{"compound": "CuSe4Ta2", "space_group": "No. 31", "method": "r²SCAN", "surface energy weighted by Wulff facet area fractions [J/m2]": 0.74, "area fraction of the dominant facet family in the Wulff shape [%]": 38, "equilibrium crystal shape (ECS) flatness": 1.56, "elongation of the Wulff polyhedron": 1, "sphericity (Wulff construction)": 0.91, "nanoparticle formation energy (size 5 nm) [eV atom⁻¹]": -0.674}
{"compound": "HfO2Sc", "space_group": "No. 164", "method": "r²SCAN", "surface energy weighted by Wulff facet area fractions [J/m2]": 0.75, "area fraction of the dominant facet family in the Wulff shape [%]": 64, "equilibrium crystal shape (ECS) flatness": 3.36, "elongation of the Wulff polyhedron": 1, "sphericity (Wulff construction)": 0.70, "nanoparticle formation energy (size 5 nm) [eV atom⁻¹]": -2.892}
{"compound": "Nb3O6Sc", "space_group": "No. 193", "method": "r²SCAN", "surface energy weighted by Wulff facet area fractions [J/m2]": 1.89, "area fraction of the dominant facet family in the Wulff shape [%]": 34, "equilibrium crystal shape (ECS) flatness": 1.17, "elongation of the Wulff polyhedron": 1, "sphericity (Wulff construction)": 0.95, "nanoparticle formation energy (size 5 nm) [eV atom⁻¹]": -2.773}
{"compound": "Ti3MoB4", "space_group": "Amm2", "method": "r²SCAN", "surface energy weighted by Wulff facet area fractions [J/m2]": 3.10, "area fraction of the dominant facet family in the Wulff shape [%]": 40, "equilibrium crystal shape (ECS) flatness": 1.06, "elongation of the Wulff polyhedron": 1.08, "sphericity (Wulff construction)": 0.94, "nanoparticle formation energy (size 5 nm) [eV atom⁻¹]": -0.618}
{"compound": "Ru2TlP2", "space_group": "I4/mmm", "system": "face: (0 0 1)", "method": "r²SCAN", "surface energy weighted by Wulff facet area fractions [J/m2]": 0.44, "area fraction of the dominant facet family in the Wulff shape [%]": 77, "equilibrium crystal shape (ECS) flatness": 6.37, "elongation of the Wulff polyhedron": 1, "sphericity (Wulff construction)": 0.55, "nanoparticle formation energy (size 5 nm) [eV atom⁻¹]": -0.286}